crystal  theory  W_sep [J/m²]  shortest interatomic distance across the interface [Å]  interface dipole [eV]
monoclinic BiVO4(11-1) with a MnF2(100) overlayer, lattice match 2  r2SCAN+rVV10  0.813  2.08  1.47